Within r2SCAN+D3(BJ), C10H7N3 (P-1, #2) is found to have a longest H bond length in the first coordination shell of 1.083 Å.
C8H6Te2 (P21/c, #14) (at 2 GPa) was studied in HSE06+D3, where its longest H bond length in the first coordination shell equals 1.086 Å and its dilatation ΔV/V equals -14.01 %.